Computed values

DyMgIn (space group P-62m) was studied in r2SCAN meta-GGA, where its energy of the highest-frequency phonon mode equals 36 meV.
Within r2SCAN meta-GGA, C54 TiSi2 (space group Fddd) is found to have an energy of the highest-frequency phonon mode of 55 meV.